| Crystal | Space group | Method | Result |
|---|---|---|---|
| trigonal IrPt | P-3m1, no. 164 | PBEsol | volume of the conventional unit cell 117.0 Å³; number of atoms in the cell 8; volume per atom 14.63 Å³ |
| orthorhombic MgIn2O4 | Cmce, no. 64 | SCAN | volume of the conventional unit cell (Z = 4) 340.6 Å³ |
| KTh2Te6 | Amm2 | PBE | volume of the conventional unit cell (18 atoms) 664.0 Å³ |
| rhombohedral Na4BaO3 | R-3, no. 148 | r2SCAN | volume of the conventional unit cell (hexagonal axes) 762.2 Å³; number of atoms in the cell 48 |
| B-Nb2O5 | - | r²SCAN+rVV10 | volume of the conventional unit cell 333.2 Å³; number of atoms in the cell 28 |
| cubic Mg2CdIn | Fm-3m, no. 225 | r2SCAN | volume of the conventional unit cell 348.5 Å³; number of atoms in the cell 16 |
| BaAlSn3 | R-3m | r2SCAN | volume of the conventional unit cell (hexagonal axes, Z = 6) 989.4 Å³ |
| matlockite-type BaFI | - | r2SCAN | volume of the conventional unit cell (Z = 2) 175.4 Å³ |
| MgTe | F-43m | PBEsol | volume of the conventional unit cell (Z = 4) 267.0 Å³ |
| monoclinic Sr2Ag2HfSe5 | C2/m, no. 12 | PET-MAD-S 1.6 (machine-learned potential) | volume of the conventional unit cell 505.5 Å³; number of formula units Z 2; volume per atom 25.28 Å³ |
| cubic LiFe3Pd4Al8 | Pm-3m, no. 221 | r2SCAN | volume of the conventional unit cell 216.0 Å³; number of atoms in the cell 16; volume per atom 13.50 Å³ |
| Rh3Cd2P | P4132 | r2SCAN | volume of the conventional unit cell (Z = 4) 371.0 Å³; volume per atom 15.46 Å³ |